Simulation summary

cubic HgPb₃Te₄ (space group P-43m) | GFN1-xTB (tight binding) | conventional cell volume (Z = 1): 333.6 Å³ | volume per atom: 41.70 Å³
orthorhombic PdK₂I₂Br₂ (space group Pmm2) | r2SCAN+rVV10 | conventional cell volume: 255.0 Å³ | number of atoms in the cell: 7
orthorhombic MoGaCuO₅ (space group Pbca) | r2SCAN | conventional cell volume (Z = 8): 716.8 Å³ | volume per atom: 11.20 Å³
cubic tetracalcium trialuminate (space group I-43m) | r2SCAN | conventional cell volume (Z = 2): 679.4 Å³
LiOsO3 (space group R-3c) | PBEsol | conventional cell volume (hexagonal axes, 30 atoms): 292.0 Å³
orthorhombic Ba₂Rb₂CsBr₇ (space group Imm2) | r2SCAN+rVV10 | conventional cell volume (24 atoms): 1096 Å³
orthorhombic AgPt₅ (space group Cmmm) | PBEsol | conventional cell volume: 182.4 Å³ | number of formula units Z: 2
monoclinic Ge₂BiSb₃Te₅Se₃ (space group Cm) | PET-OMat-S (machine-learned potential) | conventional cell volume: 914.4 Å³ | number of formula units Z: 2 | volume per atom: 32.66 Å³
monoclinic Ni₃Fe₂Mn (space group P2/m) | PBE | conventional cell volume: 69.73 Å³ | number of formula units Z: 1
rhombohedral AgCoLa₂ (space group R-3m) | r2SCAN | conventional cell volume (hexagonal axes): 324.0 Å³ | number of atoms in the cell: 12
orthorhombic PbMgKCs (space group Ama2) | WC | conventional cell volume (16 atoms): 688.7 Å³
rhombohedral Zr₂Ti₂CN₃ (space group R-3m) | PET-MAD-S 1.6 (machine-learned potential) | conventional cell volume (hexagonal axes, 24 atoms): 265.4 Å³